monoclinic LiLaSiO₄ (space group P2₁/c) / DFT-r2SCAN / mean Bader basin volume (Li) 3.5 Å³ / mean Bader basin volume (La) 18.7 Å³ / mean Bader basin volume (Si) 2.8 Å³ / mean Bader basin volume (O) 17.0 Å³
hexagonal SrCu₂Ga₃ (space group P6/mmm) / DFT-r2SCAN / mean Bader basin volume (Sr) 18.1 Å³ / mean Bader basin volume (Cu) 15.5 Å³ / mean Bader basin volume (Ga) 18.7 Å³
monoclinic CrNbO₄ (space group C2/m) / r2SCAN+U / mean Bader basin volume (Cr) 7.8 Å³ / mean Bader basin volume (Nb) 9.6 Å³ / mean Bader basin volume (O) 14.1 Å³
orthorhombic YGa₂Al (space group Pnma) / DFT-r2SCAN / mean Bader basin volume (Y) 16.8 Å³ / mean Bader basin volume (Ga) 24.8 Å³ / mean Bader basin volume (Al) 12.1 Å³
orthorhombic KVO(PO₄) (space group Pna2₁) / r2SCAN+U / mean Bader basin volume (K) 19.8 Å³ / mean Bader basin volume (V) 7.0 Å³ / mean Bader basin volume (P) 2.8 Å³ / mean Bader basin volume (O) 15.0 Å³
BaSrAu (space group P3m1) / r2SCAN+rVV10 / mean Bader basin volume (Ba) 42.7 Å³ / mean Bader basin volume (Sr) 40.9 Å³ / mean Bader basin volume (Au) 51.2 Å³
RbGdCuS3 (space group Cmcm) / r2SCAN+rVV10 / mean Bader basin volume (Rb) 26.9 Å³ / mean Bader basin volume (Gd) 16.2 Å³ / mean Bader basin volume (Cu) 13.1 Å³ / mean Bader basin volume (S) 30.7 Å³
triclinic C₉H₉Cl₂NO (space group P1̄) / r2SCAN+rVV10 / mean Bader basin volume (C) 9.6 Å³ / mean Bader basin volume (H) 6.3 Å³ / mean Bader basin volume (O) 17.5 Å³ / mean Bader basin volume (N) 11.2 Å³ / mean Bader basin volume (Cl) 30.1 Å³
tetragonal Y₄Te₇ (space group P4̄2m) / r2SCAN+rVV10 / mean Bader basin volume (Y) 16.7 Å³ / mean Bader basin volume (Te) 37.5 Å³
tetragonal Sc₂Mg₂Ru (space group I4/mmm) / DFT-r2SCAN / mean Bader basin volume (Sc) 12.9 Å³ / mean Bader basin volume (Mg) 23.4 Å³ / mean Bader basin volume (Ru) 30.6 Å³
rhombohedral Ti₂Ir₃Al₂ (space group R3̄m) / DFT-r2SCAN / mean Bader basin volume (Ti) 9.9 Å³ / mean Bader basin volume (Ir) 26.1 Å³ / mean Bader basin volume (Al) 5.3 Å³
Cu3Nb(PO4)4 (space group Pm) / DFT-r2SCAN / mean Bader basin volume (Cu) 10.5 Å³ / mean Bader basin volume (Nb) 9.7 Å³ / mean Bader basin volume (P) 2.8 Å³ / mean Bader basin volume (O) 15.3 Å³
β-LiAlH₄ / r2SCAN+rVV10 / mean Bader basin volume (Li) 3.7 Å³ / mean Bader basin volume (Al) 5.2 Å³ / mean Bader basin volume (H) 10.9 Å³
orthorhombic ordered BaGe₀.₅Si₀.₅ (space group Amm2) / DFT-r2SCAN / mean Bader basin volume (Ba) 31.0 Å³ / mean Bader basin volume (Ge) 34.1 Å³ / mean Bader basin volume (Si) 33.4 Å³
hexagonal MoAs (space group P6̄m2) / DFT-r2SCAN / mean Bader basin volume (Mo) 15.0 Å³ / mean Bader basin volume (As) 17.3 Å³
orthorhombic SrYPt₂ (space group Pmn2₁) / DFT-r2SCAN / mean Bader basin volume (Sr) 19.2 Å³ / mean Bader basin volume (Y) 15.4 Å³ / mean Bader basin volume (Pt) 31.1 Å³